{"formula": "Hf₂CaSrO₆", "sg": "I-42m", "xc": "DFT-r2SCAN", "unit cell volume [Å³]": 263.9, "number of formula units Z": 2}